RbCd(CO3)F [P-6m2, #187] was studied in r2SCAN, where its bulk modulus K equals 67 GPa.
Within r2SCAN, Cr6AlGe [Pm-3] is found to have a bulk modulus K of 88 GPa.
BaAgGa2 [Cmcm] was studied in r2SCAN, where its bulk modulus K equals 45 GPa.
Within r2SCAN, Y3Ni2Al7 [R-3m, #166] is found to have a bulk modulus K of 99 GPa.
Within r2SCAN, ZrV [Fd-3m, #227] is found to have a bulk modulus K of 123 GPa.
Within r²SCAN+rVV10, Ta3SeI7 [P63mc, #186] is found to have a bulk modulus K of 32 GPa.
Sc4Mg5Ag [P4/mmm, #123] was studied in r2SCAN, where its bulk modulus K equals 54 GPa.
Within r2SCAN, LaCoSb3 [Pbcm, #57] is found to have a bulk modulus K of 66 GPa.